* MnInO2(BO3) (Pnna): r2SCAN+U conventional cell volume (Z = 4) 321.6 Å³
* orthorhombic LaCaSi₂ (Pmc2₁, No. 26): r2SCAN meta-GGA conventional cell volume (Z = 2) 198.0 Å³
* trigonal Nb₆InTe₈ (P3̄, No. 147): r2SCAN+rVV10 conventional cell volume 364.9 Å³, number of formula units Z 1
* tetragonal silver aluminum selenide (P4̄m2, No. 115): r2SCAN meta-GGA conventional cell volume 98.36 Å³, number of formula units Z 1
* tetragonal ScInSe₂ (P4/mmm, No. 123): DFT-LDA conventional cell volume (Z = 1) 88.59 Å³, volume per atom 22.15 Å³
* rhombohedral Be₇Ni₂Ta₃ (R3̄m, No. 166): r2SCAN meta-GGA conventional cell volume (hexagonal axes) 388.4 Å³, number of formula units Z 3
* Mg2Ni3In3 (P63/mcm): r2SCAN meta-GGA conventional cell volume 265.9 Å³, number of atoms in the cell 16, volume per atom 16.62 Å³
* monoclinic C₇H₃F₂Sb (P2₁/m, No. 11): rVV10 conventional cell volume 339.6 Å³, number of atoms in the cell 26
* PaNpO6 (Fm-3m): DFT (PBEsol) conventional cell volume (Z = 4) 571.5 Å³
* TiSTe (P2/m): rVV10 conventional cell volume (Z = 2) 142.9 Å³, volume per atom 23.81 Å³
* rhombohedral AuK₃SeS (R3c, No. 161): DFT-LDA conventional cell volume (hexagonal axes) 1101 Å³, number of formula units Z 6
* monoclinic Sc₃GaZn₂O₈ (Cm, No. 8): DFT (PBE) conventional cell volume 337.8 Å³, number of atoms in the cell 28
* tetragonal HfZrPb₂O₆ (P4/mmm, No. 123): PET-OMAD-S (machine-learned potential) conventional cell volume 140.3 Å³, number of formula units Z 1, volume per atom 14.03 Å³
* Zr3TiNb2N6 (C2/m): optB86b-vdW conventional cell volume 269.7 Å³, number of atoms in the cell 24
* corundum-type titanium(III) oxide (R3̄c, No. 167): SevenNet-0 (machine-learned potential) conventional cell volume (hexagonal axes, 30 atoms) 316.8 Å³
* GaAl3P2Sb2 (Cm): HSE06 hybrid DFT conventional cell volume 393.3 Å³, number of formula units Z 2
* KCu3SSe (P3m1): r2SCAN+SOC conventional cell volume 146.0 Å³, number of atoms in the cell 6
* hexagonal Ta₃TiN₄ (P6̄m2, No. 187): PET-OMAD-S (machine-learned potential) conventional cell volume (8 atoms) 82.99 Å³
* tetragonal SnLa₂CaC (P4/mmm, No. 123): PET-MAD-S 1.6 (machine-learned potential) conventional cell volume (5 atoms) 135.3 Å³
* monoclinic Mg₃CaGe₈O₂₀ (Pm, No. 6): DFT (PBEsol) conventional cell volume (Z = 1) 330.6 Å³, volume per atom 10.33 Å³
* tetragonal Zn₂Rh₂CaB (P4/mmm, No. 123): r2SCAN meta-GGA conventional cell volume 94.54 Å³, number of atoms in the cell 6
* orthorhombic Nb₃TaS₈ (Imm2, No. 44): rev-vdW-DF2 conventional cell volume 453.7 Å³, number of formula units Z 2
* orthorhombic Hf₂SrBaO₆ (Imm2, No. 44): HISS conventional cell volume 280.4 Å³, number of formula units Z 2
* wurtzite cadmium selenide: PBE0 conventional cell volume 115.9 Å³, number of formula units Z 2, volume per atom 28.98 Å³